We ran r²SCAN on a (0001)-oriented surface of hexagonal Ba$_{2}$CuZn (space group P6$_{3}$/mmc, #194) (remark: on (0001), N next to Ba, H to Ba and Zn) and found that its adsorption energy ΔE$_{ads}$ of NH$_{3}$ dissociated into neighboring fragments, calculated with r2SCAN is -1.04 eV.